Simulation summary

Within DFT-r2SCAN, Ti10RhSb5 (I422) is found to have an absorption of a small sphere in water (400 to 700 nm) of 16 μm²/μm³ and an absorption of a small sphere in water (700 to 1350 nm) of 5.8 μm²/μm³.
ordered Mg0.4Zn0.6 (Fdd2) was studied in DFT-r2SCAN, where its absorption of a small sphere in water (400 to 700 nm) equals 6.8 μm²/μm³ and its absorption of a small sphere in water (700 to 1350 nm) equals 1.4 μm²/μm³.
Al3Au6Y2 (R-3c) was studied in DFT-r2SCAN, where its absorption of a small sphere in water (400 to 700 nm) equals 19 μm²/μm³ and its absorption of a small sphere in water (700 to 1350 nm) equals 5.1 μm²/μm³.
TiTa3C4 (Pm-3m) was studied in DFT-r2SCAN, where its absorption of a small sphere in water (400 to 700 nm) equals 23 μm²/μm³ and its absorption of a small sphere in water (700 to 1350 nm) equals 6.8 μm²/μm³.